DFT results

Within GFN1-xTB (tight binding), ordered In0.25Ga0.75P [R3m] is found to have a unit cell volume (hexagonal axes, 24 atoms) of 555.6 Å³.

the magnesium palladium platinum boride MgPd2PtB [P4/mmm] was studied in r²SCAN, where its volume of the unit cell equals 72.20 Å³, its number of formula units Z equals 1 and its volume per atom equals 14.44 Å³.

Within r²SCAN, KGeIO6 [P312] is found to have a conventional cell volume of 132.0 Å³ and a number of atoms in the cell of 9.

CdB2PbO6 [R-3] was studied in revPBE0, where its volume of the conventional unit cell (hexagonal axes) equals 344.0 Å³ and its number of formula units Z equals 3.

Within r²SCAN+rVV10, ordered ZrI0.5Br1.5 [Pm] is found to have a unit cell volume (12 atoms) of 327.5 Å³.

Within r²SCAN, BaSi2B2O8 [P-3] is found to have a unit cell volume (13 atoms) of 158.0 Å³.

Within r²SCAN+rVV10, CsNa2GdBr6 [R3] is found to have a unit cell volume (hexagonal axes, Z = 3) of 1013 Å³ and a volume per atom of 33.77 Å³.

Within r²SCAN+D4, Zn3Te2I2 [Pmc21] is found to have a unit cell volume (14 atoms) of 451.5 Å³.

Within PBE0, In4(P2S6)3 [P21/c] is found to have a conventional cell volume of 1425 Å³, a number of formula units Z of 2 and a volume per atom of 25.44 Å³.

the Al-Co-Ni-Cu compound AlCoNiCu [Pmmm] was studied in GGA-PBEsol, where its conventional cell volume equals 44.48 Å³ and its number of atoms in the cell equals 4.

Within GGA-PBE, the titanium iron palladium silicide TiFePdSi2 [I-4m2] is found to have a cell volume V of 142.6 Å³ and a number of formula units Z of 2.

Zn3WN4 [Pmn21] was studied in PET-OMat-S (machine-learned potential), where its unit cell volume (16 atoms) equals 201.7 Å³.

the strontium zinc fluoride SrZnF4 [Cmc21] was studied in r²SCAN+rVV10, where its unit-cell volume (24 atoms) equals 322.2 Å³ and its volume per atom equals 13.42 Å³.

Within r²SCAN+rVV10, C8H13NO3S [P21] is found to have a conventional cell volume (Z = 2) of 427.4 Å³.

Within r²SCAN+rVV10, SnSi4C3Ge2 [Imm2] is found to have a unit-cell volume of 319.6 Å³ and a number of formula units Z of 2.

the Sc-Ag-Al compound ScAgAl [Amm2] was studied in GGA-PBEsol, where its volume of the conventional unit cell equals 109.9 Å³ and its number of formula units Z equals 2.

1T-SnSSe was studied in optB88-vdW, where its volume of the conventional unit cell (Z = 1) equals 76.30 Å³.

the Mo-Cu-Al compound MoCuAl2 [P4/mmm] was studied in OFR2, where its unit cell volume equals 55.13 Å³ and its number of formula units Z equals 1.

Within SCAN, the Ag-Au-Sn compound Ag2AuSn [P3m1] is found to have a cell volume V of 76.86 Å³ and a number of formula units Z of 1.

Pb3Hg3S4Te2 [P3m1] was studied in MACE-MPA-0 (machine-learned potential), where its unit cell volume (Z = 1) equals 424.3 Å³.

WMoS3Te [P3m1] was studied in optPBE-vdW, where its volume of the unit cell (6 atoms) equals 123.5 Å³.

Within r²SCAN+SOC, the Ti-Cu-Ru-Rh compound Ti8CuRuRh2 [I4/mmm] is found to have a cell volume (Z = 2) of 364.1 Å³.

Within GGA-PBEsol, K3Cl2Br [P-3m1] is found to have a cell volume V (Z = 1) of 189.5 Å³.

the Cu-Al compound Cu3Al2 [C2/m] was studied in PET-OMat-S (machine-learned potential), where its unit-cell volume equals 130.1 Å³ and its number of atoms in the cell equals 10.

Na2MgSi5O12 clinopyroxene was studied in r²SCAN, where its volume of the conventional unit cell equals 406.4 Å³ and its number of atoms in the cell equals 40.

Within r²SCAN+rVV10, LiCuRuF6 [C2] is found to have a unit cell volume of 194.9 Å³, a number of formula units Z of 2 and a volume per atom of 10.83 Å³.

Within PET-OMat-S (machine-learned potential), the Ru-Cu-Al compound RuCuAl2 [P4/mmm] is found to have a cell volume V of 53.68 Å³, a number of formula units Z of 1 and a volume per atom of 13.42 Å³.

ordered Ta0.5Nb0.5B [P4/mmm] was studied in HSE, where its volume of the unit cell equals 48.10 Å³, its number of atoms in the cell equals 4 and its volume per atom equals 12.02 Å³.

CaMg2P2 [P-3m1] was studied in r²SCAN, where its conventional cell volume equals 107.7 Å³ and its number of atoms in the cell equals 5.

Within PET-MAD-S 1.6 (machine-learned potential), the hafnium titanium nitride HfTiN2 [P-6m2] is found to have a volume of the conventional unit cell of 42.07 Å³, a number of formula units Z of 1 and a volume per atom of 10.52 Å³.

Within r²SCAN, Fe2Co2B [Amm2] is found to have a unit cell volume of 202.0 Å³ and a number of atoms in the cell of 20.

TlAgZn2As2Se4S2 [I222] was studied in r²SCAN, where its unit cell volume (Z = 4) equals 1201 Å³.